Simulation summary

r²SCAN+rVV10 run on cubic CaLa3N [Pm-3m, no. 221] finished: interband ε2 (0.5 eV) = 28, interband ε2 (0.75 eV) = 19, interband ε2 (1 eV) = 15, interband ε2 (1.25 eV) = 18, interband ε2 (1.5 eV) = 22, interband ε2 (2 eV) = 13
DFT-r2SCAN run on Nb6MoCo [I4/mmm] finished: interband ε2 (0.5 eV) = 99, interband ε2 (0.75 eV) = 77, interband ε2 (1 eV) = 59, interband ε2 (1.25 eV) = 45, interband ε2 (1.5 eV) = 37, interband ε2 (2 eV) = 29
DFT-r2SCAN run on tetragonal Mg2Ni2AgZn5 [P4/mbm, no. 127] finished: interband ε2 (0.5 eV) = 133, interband ε2 (0.75 eV) = 71, interband ε2 (1 eV) = 42, interband ε2 (1.25 eV) = 27, interband ε2 (1.5 eV) = 22, interband ε2 (2 eV) = 15
DFT-r2SCAN run on tetragonal LaAgAuSi2 [I-4m2, no. 119] finished: interband ε2 (3 eV) = 15, interband ε2 (5 eV) = 8.8
r²SCAN+rVV10 run on Ca6IrTe2 [P-62m] finished: interband ε2 (0.5 eV) = 22, interband ε2 (0.75 eV) = 27, interband ε2 (1 eV) = 15, interband ε2 (1.25 eV) = 22, interband ε2 (1.5 eV) = 16, interband ε2 (2 eV) = 9.0
DFT-r2SCAN run on WPdAu [P4/nmm] finished: interband ε2 (0.5 eV) = 54, interband ε2 (0.75 eV) = 54, interband ε2 (1 eV) = 45, interband ε2 (1.25 eV) = 37, interband ε2 (1.5 eV) = 34, interband ε2 (2 eV) = 24
DFT-r2SCAN run on monoclinic La2Pt2Zn3 [C2/m, no. 12] finished: interband ε2 (3 eV) = 9.7, interband ε2 (5 eV) = 6.9
DFT-r2SCAN run on tetragonal Ru2NbIn [P4/mmm, no. 123] finished: interband ε2 (3 eV) = 24, interband ε2 (5 eV) = 14
r²SCAN+rVV10 run on PdTi2Se6 [C2/m] finished: interband ε2 (0.5 eV) = 19, interband ε2 (0.75 eV) = 12, interband ε2 (1 eV) = 13, interband ε2 (1.25 eV) = 9.4, interband ε2 (1.5 eV) = 6.6, interband ε2 (2 eV) = 8.2
DFT-r2SCAN run on monoclinic MoNi2Pt2 [C2/m, no. 12] finished: interband ε2 (3 eV) = 22, interband ε2 (5 eV) = 6.9
DFT-r2SCAN run on tetragonal Pd2CuIn [P4/mmm, no. 123] finished: interband ε2 (0.5 eV) = 89, interband ε2 (0.75 eV) = 84, interband ε2 (1 eV) = 40, interband ε2 (1.25 eV) = 25, interband ε2 (1.5 eV) = 18, interband ε2 (2 eV) = 16
DFT-r2SCAN run on TiGaSb [P4/nmm] finished: interband ε2 (0.5 eV) = 59, interband ε2 (0.75 eV) = 35, interband ε2 (1 eV) = 25, interband ε2 (1.25 eV) = 24, interband ε2 (1.5 eV) = 18, interband ε2 (2 eV) = 16
DFT-r2SCAN run on tetragonal Sr2La4Sn3O2 [I4/mmm, no. 139] finished: interband ε2 (3 eV) = 9.3, interband ε2 (5 eV) = 5.1
DFT-r2SCAN run on La2Rh2Ga [C2/c] finished: interband ε2 (3 eV) = 17, interband ε2 (5 eV) = 7.4
DFT-r2SCAN run on tetragonal SrAu2Zn2 [I4/mmm, no. 139] finished: interband ε2 (0.5 eV) = 21, interband ε2 (0.75 eV) = 23, interband ε2 (1 eV) = 32, interband ε2 (1.25 eV) = 35, interband ε2 (1.5 eV) = 30, interband ε2 (2 eV) = 15
DFT-r2SCAN run on orthorhombic Sr6Ag5Ga [Immm, no. 71] finished: interband ε2 (3 eV) = 6.2, interband ε2 (5 eV) = 4.2
DFT-r2SCAN run on monoclinic Rh6PdPt [C2/m, no. 12] finished: interband ε2 (0.5 eV) = 218, interband ε2 (0.75 eV) = 92, interband ε2 (1 eV) = 66, interband ε2 (1.25 eV) = 52, interband ε2 (1.5 eV) = 43, interband ε2 (2 eV) = 28
DFT-r2SCAN run on rhombohedral Ti5CN4 [R-3m, no. 166] finished: interband ε2 (3 eV) = 5.9, interband ε2 (5 eV) = 8.6
DFT-r2SCAN run on orthorhombic LaRhPt4 [Cmmm, no. 65] finished: interband ε2 (0.5 eV) = 95, interband ε2 (0.75 eV) = 56, interband ε2 (1 eV) = 55, interband ε2 (1.25 eV) = 41, interband ε2 (1.5 eV) = 32, interband ε2 (2 eV) = 23
r²SCAN+rVV10 run on InGaBi [P21/m] finished: interband ε2 (3 eV) = 11, interband ε2 (5 eV) = 3.2
DFT-r2SCAN run on orthorhombic Sr4Zn3In [Pmm2, no. 25] finished: interband ε2 (0.5 eV) = 47, interband ε2 (0.75 eV) = 30, interband ε2 (1 eV) = 24, interband ε2 (1.25 eV) = 21, interband ε2 (1.5 eV) = 13, interband ε2 (2 eV) = 6.5
DFT-r2SCAN run on cubic La4AgIn12 [Im-3m, no. 229] finished: interband ε2 (3 eV) = 9.4, interband ε2 (5 eV) = 7.7
DFT-r2SCAN run on tetragonal YSc4Ag5 [P4/mmm, no. 123] finished: interband ε2 (0.5 eV) = 81, interband ε2 (0.75 eV) = 29, interband ε2 (1 eV) = 11, interband ε2 (1.25 eV) = 7.9, interband ε2 (1.5 eV) = 7.7, interband ε2 (2 eV) = 6.6
DFT-r2SCAN run on anti-NiAs-type niobium mononitride finished: interband ε2 (3 eV) = 23, interband ε2 (5 eV) = 8.3
DFT-r2SCAN run on trigonal lutetium trihydride finished: interband ε2 (3 eV) = 7.8, interband ε2 (5 eV) = 6.6
DFT-r2SCAN run on cubic TiPtAuAl [F-43m, no. 216] finished: interband ε2 (3 eV) = 17, interband ε2 (5 eV) = 14
DFT-r2SCAN run on Ba2Au6GaBi [C2/m] finished: interband ε2 (3 eV) = 7.5, interband ε2 (5 eV) = 5.0
DFT-r2SCAN run on orthorhombic Zr2Cu2Ga3 [Cmcm, no. 63] finished: interband ε2 (3 eV) = 12, interband ε2 (5 eV) = 13
DFT-r2SCAN run on tetragonal Y2Rh3IrP4 [P-4m2, no. 115] finished: interband ε2 (3 eV) = 14, interband ε2 (5 eV) = 8.1
DFT-r2SCAN run on SrCu5As3 [Cmcm] finished: interband ε2 (3 eV) = 14, interband ε2 (5 eV) = 8.1
DFT-r2SCAN run on V2SnC [R-3m] finished: interband ε2 (0.5 eV) = 56, interband ε2 (0.75 eV) = 60, interband ε2 (1 eV) = 40, interband ε2 (1.25 eV) = 33, interband ε2 (1.5 eV) = 25, interband ε2 (2 eV) = 18
DFT-r2SCAN run on orthorhombic PtAu2Al6 [Immm, no. 71] finished: interband ε2 (0.5 eV) = 37, interband ε2 (0.75 eV) = 31, interband ε2 (1 eV) = 12, interband ε2 (1.25 eV) = 5.9, interband ε2 (1.5 eV) = 3.7, interband ε2 (2 eV) = 1.9